Calculated properties

SnGeTe2 (P4/nmm, tetragonal); rev-vdW-DF2; unit cell volume: 238.8 Å³; number of formula units Z: 2; volume per atom: 29.85 Å³
ZrPbSiO6 (P2, monoclinic); SevenNet-0 (machine-learned potential); unit cell volume (Z = 1): 194.9 Å³
NbNi3Se4 (P-43m, cubic); DFT (r2SCAN); unit cell volume (Z = 1): 168.1 Å³
Ga2Ti2O7 (P21/c, monoclinic); MACE-MPA-0 (machine-learned potential); unit cell volume: 290.8 Å³; number of formula units Z: 2
V2FeIr (Ama2, orthorhombic); DFT (r2SCAN); unit cell volume (16 atoms): 211.5 Å³; volume per atom: 13.22 Å³
In4Sn3O12 (P-1, triclinic); hybrid DFT (HSE06); unit cell volume: 460.2 Å³; number of formula units Z: 2
AgTlSnCl5F (P1, triclinic); DFT (r2SCAN); unit cell volume: 246.6 Å³; number of formula units Z: 1
Cu2HgGeSe2Te2 (Amm2, orthorhombic); DFT-PBEsol; unit cell volume: 812.4 Å³; number of formula units Z: 4
CdMg7S6Se2 (P3m1); DFT (r2SCAN); unit cell volume (16 atoms): 380.9 Å³; volume per atom: 23.81 Å³
MnRh3Al2 (P4/mmm, tetragonal); DFT (r2SCAN); unit cell volume: 81.06 Å³; number of formula units Z: 1; volume per atom: 13.51 Å³
lithium gallium disulfide (C2, monoclinic); MACE-MPA-0+D3(BJ) (machine-learned potential); unit cell volume (Z = 2): 151.8 Å³
rocksalt scandium(III) nitride; MACE-MPA-0 (machine-learned potential); unit cell volume (Z = 4): 92.12 Å³; volume per atom: 11.52 Å³